Simulation summary

Within r²SCAN + SOC, p-type transport in KAlF4 (P4/mmm, tetragonal) (remark: The holes are so heavy that they may hop rather than move in bands, which the calculation assumes) is found to have a S (900 K, doping 1e+18 cm⁻³) of 916 μV K⁻¹, a S (900 K, doping 1e+19 cm⁻³) of 718 μV K⁻¹, a S (900 K, doping 1e+20 cm⁻³) of 520 μV K⁻¹ and a S (900 K, doping 1e+21 cm⁻³) of 321 μV K⁻¹. Ga3PAsSb (Imm2) was studied in r2SCAN, where its effective mass of electrons equals 0.06 m_e. Within r2SCAN, Zr3SbN (Cmcm, orthorhombic) is found to have a crystal density of 7.46 g cm⁻³, an energy relative to competing phases of 5 meV per atom, an E_coh per atom of 6.10 eV per atom and an electronic DOS g(EF) of 0.40 per eV per atom. Within SevenNet-l3i5 (machine-learned potential), Cs2MoO2S2 (C2/c, monoclinic) is found to have a cell volume per atom of 31.7 A^3/atom. Within r2SCAN, B2AsP (I-42d) is found to have a heat of formation of -0.29 eV per atom. Within r2SCAN, tetrataenite (NiFe) (+0.5% biaxial strain in the (110) plane) (remark: without LO-TO splitting) is found to have a maximum zone-center phonon frequency (no LO-TO splitting) of 304 cm^-1. Pb4HgSe2Te3 (R3m, rhombohedral) was studied in r2SCAN, where its heat of formation equals -0.45 eV per atom. Within a dielectric-dependent hybrid + SOC, AgTa0.25Nb0.75O3/Sr0.5Pb0.5TiO3 on GdScO3(001) is found to have a VBO (first layer − the second layer) of -0.292 eV, a calculated band gap of the first layer of 2.403 eV and a calculated band gap of the second layer of 2.601 eV.